DFT results

| Compound | Space group | System | Functional | Highest power factor normalised by the relaxation time at room temperature [×10¹⁰ W/(m K² s)] | Highest power factor normalised by the relaxation time at 600 K [×10¹⁰ W/(m K² s)] | Highest power factor normalised by the relaxation time at 900 K [×10¹⁰ W/(m K² s)] |
|---|---|---|---|---|---|---|
| H<sub>4</sub>MgSr | Cmc2<sub>1</sub> | free holes | HSE06 + spin-orbit coupling | 8.3 | 23 | 36 |
| AgCd<sub>2</sub>GaS<sub>4</sub> | Pmn2<sub>1</sub> | free holes | HSE06 + spin-orbit coupling | 9.0 | 22 | 32 |